Q: What does r²SCAN give for TiAu3Zn5 (P63/mcm)?
A: The density of states at the Fermi level is 0.28 per eV per atom.